formula	symmetry	functional	remark	onset of direct absorption at 1 per μm [eV]	computed onset above band gap [eV]	onset of direct absorption at 10 per μm [eV]	direct absorption at 589 nm [per μm]	efficiency of an ideal solar cell 0.5 μm thick by direct absorption [%]
orthorhombic CaErO(BO$_3$)	Pnma, no. 62	r2SCAN shifted to the HSE06 gap	4f levels left out	6.34	0.26	7.81	0.00	0.0